CuCrAsI [R3m]
functional: PBE
unit cell volume (hexagonal axes, 12 atoms): 274.5 Å³

PbPd₂Mg₄Pr [I4/mmm]
functional: r2SCAN
volume of the unit cell (32 atoms): 715.2 Å³